Calculated properties

Q: What does rMS-RPBEl give for B3As2Sb in I-4m2?
A: The unit cell volume is 184.4 Å³ and the number of formula units Z is 2.

Q: What does r²SCAN give for BCaH5 in R3?
A: The unit cell volume (hexagonal axes, 21 atoms) is 192.8 Å³ and the volume per atom is 9.180 Å³.

Q: What does r2SCAN+rVV10 give for MnNbSb2 in P-3m1?
A: The unit cell volume (Z = 1) is 85.72 Å³.

Task: estimate the GGA-PBEsol result for ReMoO6 in P6/mmm.
Answer: unit cell volume 354.7 Å³, number of atoms in the cell 24 and volume per atom 14.78 Å³

Q: What does r²SCAN give for Hf3O8Sn in P-1?
A: The unit cell volume (24 atoms) is 278.2 Å³.

Q: What does MS2 give for Bi2CaS4 in I422?
A: The unit cell volume is 357.0 Å³ and the number of atoms in the cell is 14.

Task: estimate the r²SCAN result for Pt5AuSn2 in I4mm.
Answer: unit cell volume (Z = 6) 798.7 Å³ and volume per atom 16.64 Å³

Task: estimate the r2SCAN+U result for Mn2ZrSnO6 in R3.
Answer: unit cell volume (hexagonal axes, 30 atoms) 361.2 Å³